Calculated properties

crystal & space group & system & functional & remark & result \\
\hline
ordered Cd0.8Hg0.2S0.2Te0.8 & R3m, No. 160 & - & DFT-HSE06 & - & electron effective mass 0.08 m_e \\
Ag1 Cd2 Ga1 S2 Te2 & Fmm2, No. 42 & neutral point defect v_Cd, Cd-rich limit & r2SCAN+rVV10 & - & energy of formation 2.6 eV \\
gadolinium yttrium oxide (GdYO2) & R-3m, No. 166 & - & DFT-r2SCAN & - & logarithmic volume derivative of the magnetic moment 0.02; bulk modulus B 108 GPa \\
Dion–Jacobson CsBa2Ta3O10 & - & - & DFT-r2SCAN & - & E_above_hull 0.0 meV atom⁻¹; cohesive energy (E_coh) 6.74 eV atom⁻¹; density ρ 7.38 g/cm^3; energy of formation including the spin-orbit interaction -3.169 eV atom⁻¹ \\
La2Ni4PdSb3 & P-4m2 & - & DFT-r2SCAN & - & nearest-neighbour bond length d(Ni–Sb) 2.49 Å; nearest-neighbour bond length d(Ni–Pd) 2.54 Å; nearest-neighbour bond length d(La–Ni) 3.33 Å \\
zinc-blende gallium(III) arsenide & F-43m, No. 216 & point defect C_Ga & DD-RSH-CAM & - & ZPL position for hole capture by a center of charge 0 1.06 eV; relaxation energy for hole capture in charge state 0 0.20 eV; average vibrational quantum for hole capture by a center of charge 0 26 meV; lower limit of the Huang-Rhys parameter for hole capture at q = 0 7.6; classical hole capture barrier (q = 0) 0.94 eV; emission peak energy for radiative hole capture in charge state 0 0.86 eV \\
intermetallic TaNbMn & I4mm, No. 107 & - & DFT-r2SCAN & - & partial DOS of Ta 5d states at EF per eV and Ta atom 0.27; partial DOS of Nb 4d states at EF per eV and Nb atom 0.34; partial DOS of Mn 3d states at EF per eV and Mn atom 0.33 \\
MnC4H4O4·4H2O & P-1, No. 2 & - & r2SCAN+U+rVV10 & - & main component Vzz of the EFG tensor at Mn -2.70 ×10²¹ V/m²; EFG asymmetry (Mn) 0.79; magnitude of e²qQ/h at the Mn site 21.6 MHz; maximum manganese nuclear quadrupole resonance (NQR) frequency 5.91 MHz \\
intermetallic RhY & Pm-3m, No. 221 & at the lattice parameters of RhIn & SCAN & doubtful & N(E) within ~0.2 eV of EF 0.293 states/eV per atom; Fermi-surface average of vF 4.561 10⁵ m/s \\
cobalt tin silicide (CoSnSi) & F-43m, No. 216 & - & DFT-r2SCAN & - & mean atomic volume 16 A^3/atom \\
intermetallic Sr4Mg4SnPb3 & Pm, No. 6 & - & PET-OMAD-S (machine-learned potential) & - & mean atomic volume 30 A^3/atom \\
monolayer CaI2 stacked on monolayer HfS2 & - & - & r2SCAN+rVV10 & - & interlayer adhesion energy 10.0 meV Å⁻²; interfacial distance 3.61 Å; interfacial dipole step ΔV -0.0664 eV \\